Calculated properties

Within LAK, ZnAl6SiP8 [Imm2] is found to have an E_f of -0.66 eV/atom.